First-principles data

compound  symmetry  functional  ΔE_f [eV/atom]  measured
Rb3K(O2)4  I-42m  r2SCAN meta-GGA  -0.89  -
Cr1 Mo1 O6 Sr2  #12  r²SCAN+U  -2.73  -
rock salt manganese monoxide  -  r²SCAN+rVV10  -1.93  formation enthalpy = -385.22 kJ/mol (manganosite, 298 K, calorimetry)
Hg4 Ni1  #229  r2SCAN meta-GGA  -0.01  formation enthalpy = -2.4 kcal/mol
FeRu2Ir3  P21/m  r2SCAN meta-GGA  -0.02  -
Ca6AgZn2  Immm  r2SCAN meta-GGA  -0.15  -
Y10Pt5Bi  Aea2  r2SCAN meta-GGA  -1.02  -
Mn1 Rh3  #65  r2SCAN meta-GGA  -0.22  -
TlGaSTe  P3m1  rev-vdW-DF2  -0.23  -
Cs1 H4 P2 Rb1  #6  r²SCAN+rVV10  -0.36  -
B1 Cu1 Se2  #33  r2SCAN meta-GGA  -0.18  -
La2 Mg1 O6 Sn1  #14  HSE06 hybrid DFT  -2.89  -
Tl3CeSb2Se6  C2/m  r²SCAN+rVV10  -0.78  -
Al2 As4 Ga3 Sb1  #160  DFT (PBEsol)  -0.30  -
YBi2WO8  Cmmm  r2SCAN meta-GGA  -2.07  -
Y9In3N2  P-3m1  r2SCAN meta-GGA  -0.91  -
orthorhombic perovskite barium titanium oxide  -  r2SCAN meta-GGA  -3.41  BaTiO3 (tetragonal, P4mm): formation enthalpy = -1641 kJ/mol
Sc1 Te2  #71  r²SCAN+rVV10  -1.15  -
Ga1 Hf1 Ni1 Pd1  #216  MACE-MPA-0 (machine-learned potential)  -0.61  -
Ag1 Cs1 O2 Rb4 Te1  #123  r2SCAN meta-GGA  -1.11  -
In1 Ru1 Sc3  #69  r2SCAN meta-GGA  -0.47  -
potassium bismuth disulfide  #164  RPA@r²SCAN  -0.94  -
Ag2Ga2Bi  P4/mbm  r2SCAN meta-GGA  0.17  -
V8Rh  I4/mmm  HSE06 hybrid DFT  -0.23  -